- Li3Rh6SiGe2 (Immm): r2SCAN conventional cell volume 295.9 Å³, number of formula units Z 2, volume per atom 12.33 Å³
- NaSH (R3m): LDA unit-cell volume (hexagonal axes, 9 atoms) 139.3 Å³
- ZrOs<sub>3</sub> intermetallic (Pm-3m): r2SCAN volume of the unit cell 62.36 Å³, number of formula units Z 1
- CSi<sub>7</sub> (C2/m): PET-OMat-S (machine-learned potential) unit cell volume 302.4 Å³, number of formula units Z 2, volume per atom 18.90 Å³
- HfMoN<sub>2</sub> (hafnium molybdenum nitride) (P-6m2): optB88-vdW cell volume (4 atoms) 51.34 Å³, volume per atom 12.84 Å³
- Mn<sub>8</sub>Co<sub>13</sub>Sb<sub>8</sub> (manganese cobalt antimonide) (F-43m): r2SCAN cell volume V 1659 Å³, number of atoms in the cell 116
- MoReC (molybdenum rhenium carbide) (P6<sub>3</sub>mc): PBE volume of the conventional unit cell (Z = 2) 72.24 Å³
- MoCr<sub>3</sub>Si<sub>8</sub> (molybdenum chromium silicide) (P4/mmm): r2SCAN volume of the unit cell 145.2 Å³, number of atoms in the cell 12
- ZrWS<sub>4</sub> (zirconium tungsten sulfide) (Pc): r2SCAN unit cell volume 231.8 Å³, number of formula units Z 2
- Pt4ZnSi3 (R3): PBEsol volume of the conventional unit cell (hexagonal axes, 24 atoms) 340.3 Å³
- MgO (magnesium oxide) (P4/mmm): LDA volume of the conventional unit cell 30.76 Å³, number of formula units Z 1
- orthorhombic Cu<sub>2</sub>GeSe<sub>3</sub> (Imm2): r2SCAN unit cell volume 259.1 Å³, number of formula units Z 2
- stannite Cu2CdSnS4 (I-42m): r²SCANh unit cell volume 338.7 Å³, number of formula units Z 2
- FePd intermetallic (R-3m): PBE cell volume V (hexagonal axes) 83.75 Å³, number of atoms in the cell 6
- Pt<sub>5</sub>Pd intermetallic (P2/m): PET-OMat-S (machine-learned potential) volume of the unit cell (Z = 1) 93.23 Å³
- ferroelectric LiNbO<sub>3</sub> (R3c): MACE-MPA-0+D3(BJ) (machine-learned potential) cell volume V (hexagonal axes) 324.4 Å³, number of formula units Z 6
- YHfNi intermetallic (P4/nmm): r²SCAN-L cell volume (6 atoms) 129.1 Å³, volume per atom 21.52 Å³
- LaLu5IrS2 (Amm2): r2SCAN unit cell volume (Z = 2) 417.3 Å³
- YFeZn<sub>5</sub> intermetallic (P4/mmm): MACE-MPA-0 (machine-learned potential) (remark: not the ground state) volume of the unit cell (7 atoms) 126.9 Å³
- NiBi<sub>2</sub> intermetallic (Pa-3): PBEsol unit cell volume 271.7 Å³, number of atoms in the cell 12
- D022 TiAl<sub>3</sub>: AM05 cell volume (8 atoms) 124.4 Å³, volume per atom 15.55 Å³
- NaYGa<sub>2</sub>Br<sub>6</sub> (sodium yttrium gallium bromide) (P2<sub>1</sub>/c): r2SCAN volume of the conventional unit cell (Z = 2) 618.4 Å³
- WHf<sub>2</sub>SiO<sub>8</sub> (Imm2): PBEsol unit cell volume (Z = 2) 259.4 Å³, volume per atom 10.81 Å³
- CsLaP4O12 (P21): revPBE volume of the unit cell 630.7 Å³, number of formula units Z 2, volume per atom 17.52 Å³